DFT results

NaTi2CP [P4mm] / rSCAN / unit cell volume 95.32 Å³ / number of atoms in the cell 5
Al₂SiSe [I4̄2d, No. 122] / DFT-LDA / unit cell volume (Z = 4) 366.2 Å³
KNiSn [P4/nmm] / r2SCAN meta-GGA / unit cell volume 163.1 Å³ / number of formula units Z 2
Rb₂ZrCl₆ [R3̄, No. 148] / DFT-LDA / unit cell volume (hexagonal axes, Z = 3) 703.5 Å³ / volume per atom 26.05 Å³
PrRhBi [Pnma] / DFT (PBE) / unit cell volume (12 atoms) 293.8 Å³
FeBN₂ [P3̄m1, No. 164] / rev-vdW-DF2 / unit cell volume (8 atoms) 77.79 Å³
HfMn2Pt9 [P-3m1] / HSE06 hybrid DFT (remark: doubtful) / unit cell volume 185.0 Å³ / number of formula units Z 1
Nb₅W [C2/m, No. 12] / PET-MAD-S 1.6 (machine-learned potential) / unit cell volume 213.9 Å³ / number of formula units Z 2
BaSr(TeO₃)₂ [P2₁, No. 4] / r²SCAN+rVV10 / unit cell volume 357.8 Å³ / number of formula units Z 2
Cu₃AsSe₄ [I4̄2m, No. 121] / r2SCAN meta-GGA / unit cell volume (16 atoms) 342.6 Å³
IrCuAl₂ [Cmme, No. 67] / DFT-LDA / unit cell volume (16 atoms) 207.0 Å³
NiSi₂ [Fm3̄m, No. 225] / SevenNet-0 (machine-learned potential) / unit cell volume 160.8 Å³ / number of atoms in the cell 12
Cd₄HgTe₅ [Imm2, No. 44] / PET-MAD-S 1.6+D3(BJ) (machine-learned potential) / unit cell volume 691.4 Å³ / number of formula units Z 2
Sr₄InBi [P4mm, No. 99] / PET-OMat-S (machine-learned potential) / unit cell volume (6 atoms) 248.0 Å³ / volume per atom 41.33 Å³
BaV₃S₆I₂ [P321, No. 150] / r2SCAN meta-GGA / unit cell volume (12 atoms) 355.9 Å³
HgZnTe₂ [R3m, No. 160] / PBE+D4 / unit cell volume (hexagonal axes) 384.0 Å³ / number of formula units Z 3